Calculated properties

- NaZn4As3 in R-3m, electrons: r2SCAN + SOC (remark: The undoped crystal's own electrons and holes change the coefficient by 10 μV/K or more up to 10¹⁹ per cm³ at 600 K and up to 10¹⁹ at 900 K, and the second set's often at heavier doping and lower temperature too. Those values hang on the gap, and on giving electrons and holes the same relaxation time. r2SCAN usually makes a gap too narrow. HSE06 gives these bands a gap of 0.66 eV) maximum power factor divided by relaxation time at room temperature 22 ×10¹⁰ W/(m K² s), maximum power factor divided by relaxation time at 600 K 55 ×10¹⁰ W/(m K² s), maximum power factor divided by relaxation time at 900 K 88 ×10¹⁰ W/(m K² s)
- AgTaS3 in Cmcm: HSE06 + SOC largest eigenvalue of the hole effective mass tensor 0.99 m_0, hole density-of-states effective mass 0.58 m_0, hole effective density of states (Nv) at room temperature 1.1e+19 per cm³
- Zr3Rh4P4 in No. 71: DFT (r2SCAN) resistivity–mean free path product along the worst axis 76.3 ×10⁻¹⁶ Ω m²
- ordered Cs2.5Rb0.5InBiAs(100) in No. 8: r2SCAN+rVV10 surface formation energy 0.2 J m⁻²
- Y4Rh3Bi8 in P-4m2: r2SCAN+rVV10 magnetic moment 0.1 μ_B/atom
- MgAl2S4 in No. 166: r2SCAN+rVV10 G-modulus 23.8 GPa, elastic modulus (E) 60.3 GPa, ν 0.27, volumetric mass density 2.39 g/cm3, incompressibility K 37.8 GPa, elastic anisotropy (universal index) 1.9
- amorphous Al2O3, interstitial H, mean over sites, Fermi level at the valence band's top, against H2 molecules: DFT (r2SCAN) (remark: the same calculation in HSE06 failed its lab check; a learned potential made the glass) E_form for charge state +1 -2.17 eV, E_form for charge state 0 2.27 eV, E_form for charge state -1 3.72 eV
- ordered PtS0.75Se1.25 in No. 6, sheet, number of layers: 2: rVV10 cleavage energy 0.5 J m⁻²
- coronene (C24H12): r2SCAN+rVV10 shifted to the HSE06 gap energy at which direct absorption first reaches 1 per micrometre 3.12 eV, calculated blueshift of the absorption onset from the bandgap 0.15 eV, energy at which direct absorption first reaches 10 per micrometre 3.12 eV, α_direct at λ = 589 nm 0.00 per μm, η_max of an ideal 0.5 μm thick solar cell (direct transitions only) 3.1 %
- CaLuCuSe2S in No. 63: hybrid DFT (HSE06) calculated E_g^dir 2.32 eV, calculated band gap in the presence of spin-orbit coupling 1.89 eV
- BaPdAs2 in No. 63, holes: HSE06 + SOC thermopower at 900 K for a doping level of 1e+18 cm⁻³ -1 uV/K, thermopower at 900 K for a doping level of 1e+19 cm⁻³ -1 uV/K, thermopower at 900 K for a doping level of 1e+20 cm⁻³ 0 uV/K, thermopower at 900 K for a doping level of 1e+21 cm⁻³ 0 uV/K
- BaGeSe3 in P21/c: r2SCAN+rVV10 effective mass of electrons 0.74 m_0
- Na5TlO4 in No. 61: DD-r2SCANH with spin-orbit coupling calculated E_g 3.9 eV
- NiGaCrO4 in Imma: r2SCAN+U bulk modulus 214 GPa
- Hf3Rh2Au3 in No. 189: DFT (r2SCAN) width of the hyperbolic frequency range 0.00 eV, absorptive part ε_2 of the interband dielectric function averaged from 800 to 2500 nm 43
- Sc2GaAl2 in P4/mbm: DFT (r2SCAN) interband part of Im ε(ω) at a photon energy of 3 eV 12, interband part of Im ε(ω) at a photon energy of 5 eV 9.5